Simulation summary

When Cs<sub>2</sub>MgI<sub>2</sub>Br<sub>2</sub> (I4/mmm, tetragonal) is calculated with r2SCAN+rVV10, the cell volume is 548.7 Å³ and the number of atoms in the cell is 14.
We ran PET-OMat-S (machine-learned potential) on Ni<sub>5</sub>AuInCo (Immm, orthorhombic) and found that its conventional cell volume (Z = 2) is 206.2 Å³.
We ran DFT (PBEsol) on Nb<sub>2</sub>MoNi (P4/mmm, tetragonal) and found that its cell volume is 60.80 Å³ and its number of formula units Z is 1.
We ran vdW-DF-cx on SrAu<sub>3</sub> (R-3m, rhombohedral) and found that its unit cell volume (hexagonal axes) is 283.0 Å³, its number of formula units Z is 3 and its volume per atom is 23.58 Å³.
When hexagonal lanthanum tribromide (P6<sub>3</sub>/m, hexagonal) is calculated with optB88-vdW, the unit cell volume is 249.2 Å³ and the number of atoms in the cell is 8.
When Hf3Ta3Sn2C4 (P-3m1) is calculated with r2SCAN meta-GGA, the unit-cell volume (Z = 1) is 177.2 Å³ and the volume per atom is 14.77 Å³.
When SrTiIr (P4/nmm, tetragonal) is calculated with DFT (PBEsol), the unit cell volume is 145.7 Å³, the number of atoms in the cell is 6 and the volume per atom is 24.29 Å³.
When YAuC2 (Amm2) is calculated with MACE-MPA-0 (machine-learned potential), the unit cell volume (8 atoms) is 116.6 Å³ and the volume per atom is 14.58 Å³.
When KYTeS (R3m, rhombohedral) is calculated with r2SCAN+rVV10, the volume of the conventional unit cell (hexagonal axes, Z = 3) is 358.8 Å³.
We ran AM05 on AlVTe<sub>2</sub>O<sub>8</sub> (P2<sub>1</sub>/c, monoclinic) and found that its unit-cell volume is 638.9 Å³ and its number of formula units Z is 4.
We ran PET-MAD-S 1.6 (machine-learned potential) on BaMo<sub>3</sub>Te<sub>3</sub> (P6<sub>3</sub>/m, hexagonal) and found that its cell volume is 372.5 Å³ and its number of formula units Z is 2.
We ran r2SCAN meta-GGA on NbMo (Pm-3m) and found that its volume of the conventional unit cell (2 atoms) is 33.37 Å³ and its volume per atom is 16.69 Å³.
When TiReS<sub>2</sub>Te<sub>2</sub> (P-6m2, hexagonal) is calculated with PBE+D3(BJ), the volume of the conventional unit cell (Z = 1) is 126.7 Å³.
When ScMn<sub>2</sub>Pt<sub>3</sub> (C2/m, monoclinic) is calculated with r2SCAN meta-GGA, the unit cell volume (Z = 4) is 380.6 Å³.
We ran rev-vdW-DF2 on titanic chloride (P2<sub>1</sub>/c, monoclinic) and found that its unit cell volume is 587.4 Å³, its number of formula units Z is 4 and its volume per atom is 29.37 Å³.
We ran r2SCAN+D4 on Ga<sub>4</sub>BAs<sub>4</sub>Sb (R3m, rhombohedral) and found that its cell volume (hexagonal axes, 30 atoms) is 655.5 Å³ and its volume per atom is 21.85 Å³.
When TiTeSe (P3m1, trigonal) is calculated with optB86b-vdW, the unit cell volume (Z = 1) is 72.51 Å³ and the volume per atom is 24.17 Å³.
We ran DFT (PBEsol) on InGaAlN<sub>3</sub> (Cm, monoclinic) and found that its unit cell volume is 147.1 Å³ and its number of formula units Z is 2.
We ran MACE-MPA-0 (machine-learned potential) on ScRuBi₂O₆ (R3) and found that its volume of the conventional unit cell (hexagonal axes, 30 atoms) is 405.6 Å³.
We ran SCAN on NbVB (P3m1, trigonal) and found that its conventional cell volume (3 atoms) is 38.92 Å³ and its volume per atom is 12.97 Å³.
When Sc<sub>2</sub>FeRuCo<sub>4</sub>C<sub>2</sub> (I4/mmm, tetragonal) is calculated with PET-OMat-S (machine-learned potential), the volume of the conventional unit cell (20 atoms) is 230.6 Å³.
We ran r2SCAN meta-GGA on LiFeBr<sub>4</sub> (I-4, tetragonal) and found that its unit-cell volume is 379.9 Å³, its number of atoms in the cell is 12 and its volume per atom is 31.66 Å³.
When rock-salt niobium(IV) carbide (Fm-3m, cubic) is calculated with SevenNet-l3i5 (machine-learned potential), the unit cell volume is 91.46 Å³, the number of atoms in the cell is 8 and the volume per atom is 11.43 Å³.
We ran rigid-ion Morse (force field) on cubic CaTiO3 (Pm-3m) and found that its cell volume is 56.97 Å³ and its number of atoms in the cell is 5.
When Na<sub>4</sub>Fe<sub>3</sub>O<sub>8</sub> (R-3m, rhombohedral) is calculated with r2SCAN+U, the cell volume (hexagonal axes) is 484.2 Å³ and the number of formula units Z is 3.
We ran r2SCAN+rVV10 on PbHg<sub>2</sub>Cl<sub>6</sub> (P-31m, trigonal) and found that its cell volume (9 atoms) is 248.4 Å³.
We ran r2SCAN+D4 on LiCd<sub>2</sub>Br<sub>2</sub>Cl<sub>3</sub> (P3m1, trigonal) and found that its cell volume is 206.8 Å³ and its number of atoms in the cell is 8.
When Ti<sub>3</sub>InH (R-3m, rhombohedral) is calculated with r2SCAN meta-GGA, the cell volume V (hexagonal axes) is 652.0 Å³, the number of atoms in the cell is 45 and the volume per atom is 14.49 Å³.
We ran DFT (PBE) on SiZrO<sub>4</sub> (P-4m2, tetragonal) and found that its cell volume is 63.41 Å³, its number of atoms in the cell is 6 and its volume per atom is 10.57 Å³.
When Cd<sub>3</sub>SeTe<sub>2</sub> (Imm2, orthorhombic) is calculated with SevenNet-0 (machine-learned potential), the conventional cell volume is 409.9 Å³ and the number of atoms in the cell is 12.
When La<sub>3</sub>RuSb (Pm-3m, cubic) is calculated with HISS, the cell volume V (Z = 1) is 159.1 Å³.
We ran DFT (PBEsol) on In2GaP3 (P3m1) and found that its unit-cell volume is 141.7 Å³ and its number of formula units Z is 1.